Computed values

Crystal	Space group	System	Functional	Result
BiCuSr (11-20)	R3m	slab thickness = 9.1 Å	HSE	theoretical band gap E_g 0.48 eV
ScSiV	P4/nmm	-	r²SCAN+D3(BJ)	total magnetic moment per atom 0.20 μB per atom